DFT results

Task: estimate the r2SCAN+rVV10 result for Y4Sb2AsTe in P2/m.
Answer: nearest neighbours (Y–As) 2.96 Å, nearest neighbours (Y–Sb) 3.00 Å and nearest neighbours (Y–Te) 3.08 Å

Q: What does DFT-r2SCAN give for AgORb in I4/mmm?
A: The bulk over shear modulus is 2.51, the longitudinal sound speed is 3.06 km/s, the transverse sound speed is 1.56 km/s, the mean sound speed is 1.75 km/s, the Debye temperature is 180 K and the minimum lattice thermal conductivity is 0.41 W/(m K).

In experiments on GaP0.6As0.4 (alloy, F-43m), the smallest direct gap is 2.16 eV (polycrystal, 1e+17 carriers per cm³, 300 K, electroreflectance).
Task: estimate the M06-HF result for As2Ga5P3 in Imm2.
Answer: computed smallest direct gap 6.173 eV

Task: estimate the DFT-HSE06 result for carbon on the aluminum site in alpha-Al2O3 in R-3c.
Answer: transition level above valence band (+3/+2) 0.26 eV, transition level below conduction band (+3/+2) 7.85 eV, transition level above valence band (+2/+1) 0.60 eV, transition level below conduction band (+2/+1) 7.51 eV, transition level above valence band (+1/0) 4.75 eV and transition level below conduction band (+1/0) 3.36 eV

Q: What does DFT-r2SCAN give for C2Hf4MgSn in P-6m2?
A: The bulk modulus is 123 GPa.

Q: What does HSE06 + spin-orbit coupling give for holes in C14H6AgN7O3 in Cm?
A: The Seebeck coefficient at 900 K (doping 1e+18 per cm³) is 722 μV/K, the Seebeck coefficient at 900 K (doping 1e+19 per cm³) is 524 μV/K, the Seebeck coefficient at 900 K (doping 1e+20 per cm³) is 324 μV/K and the Seebeck coefficient at 900 K (doping 1e+21 per cm³) is 111 μV/K.

Q: What does DFT-r2SCAN give for Hf2Li2MnSe6 in C2/m?
A: The Curie Weiss temperature is -26 K.

Q: What does r2SCAN+rVV10 give for CrRbSe2 in R-3m?
A: The mean electron mass is 0.48 electron masses.